Calculated properties

According to r2SCAN, Sr2Lu4ZnO9 [C2/m] has a ρ_calc of 8.20 g cm⁻³, an energy above the convex hull of competing phases of 46 meV atom⁻¹ and a cohesive energy of 6.33 eV/atom.